Simulation summary

Q: What does r2SCAN give for HfNiIr [Cmcm]?
A: The Fermi-level DOS projected onto Hf 5d orbitals (per eV per Hf atom) is 0.36, the Fermi-level DOS projected onto Ni 3d orbitals (per eV per Ni atom) is 0.51 and the Fermi-level DOS projected onto Ir 5d orbitals (per eV per Ir atom) is 0.50.

Task: estimate the r2SCAN result for a hexagonal CoIrNb(10-10) slab [P6$_3$/mmc] (film thickness 10.9 Å).
Answer: γ$_{surf}$ 2.52 J m-2

Task: estimate the rVV10 result for ZrSn2Se3Te3 [Cm].
Answer: density of states N(E) averaged over approximately E$_F$ ± 0.4 eV 0.341 states/eV per atom

Task: estimate the HSE06 + SOC result for CB electrons in rhombohedral InIrSe$_3$ [R-3].
Answer: Seebeck coefficient at 900 K and a carrier concentration of 1e+18 cm⁻³ -322 uV/K, Seebeck coefficient at 900 K and a carrier concentration of 1e+19 cm⁻³ -256 uV/K and Seebeck coefficient at 900 K and a carrier concentration of 1e+20 cm⁻³ -151 uV/K

Task: estimate the r2SCAN+rVV10 result for Mg(AsF6)2 [P-1].
Answer: F$_{vib}$ including zero-point energy at 50 K 67 meV atom⁻¹, F$_{vib}$ including zero-point energy at 100 K 65 meV atom⁻¹, F$_{vib}$ including zero-point energy at 200 K 54 meV atom⁻¹, F$_{vib}$ including zero-point energy at 298 K 37 meV atom⁻¹, F$_{vib}$ including zero-point energy at 600 K -53 meV atom⁻¹ and F$_{vib}$ including zero-point energy at 1000 K -227 meV atom⁻¹

Q: What does HSE06 give for orthorhombic Cs$_2$PdRh$_2$S$_4$ [Fmmm]?
A: The maximum absolute site-projected moment within Rh spheres is 0.71 Bohr magnetons.

Q: What does r2SCAN give for cubic Ag$_5$Ca [F-43m]?
A: The interband ε$_2$ at 3 eV is 3.1 and the interband ε$_2$ at 5 eV is 3.6.

Task: estimate the r2SCAN result for tetragonal Pb$_2$Pd [I4/mcm].
Answer: reflectivity (450 nm) 61 %, reflectivity (550 nm) 65 %, reflectivity (633 nm) 69 % and reflectivity (650 nm) 70 %

Task: estimate the r2SCAN result for an orthorhombic Cd$_2$MgTe$_3$(010) slab [Imm2].
Answer: surface ionisation energy 5.83 eV

Q: What does r2SCAN give for triclinic CuO$_8$S$_2$Sr [P-1]?
A: The modulus of rigidity is 33.5 GPa, the Young modulus is 85.1 GPa, the ν is 0.27, the density is 4.03 g/cc, the bulk modulus is 55.2 GPa and the universal anisotropy is 1.1.

Task: estimate the HSE06 result for tetragonal yttrium thiophosphate [I4$_1$/acd].
Answer: optical dielectric constant 5.20, refractive index n 2.28, double refraction 0.081, sub-gap reflectivity R 0.152 and high-frequency polarizability α$_∞$ 19.2 Å³ per formula unit

Task: estimate the r2SCAN result for cubic Rh$_7$Ti [Fm-3m] (+2% equibiaxial strain in (001)).
Answer: computed band-gap energy 0.00 eV